1T-Nb2CS2 by vdW-DF3-opt2 → magnetic moment 0.00 μB/formula unit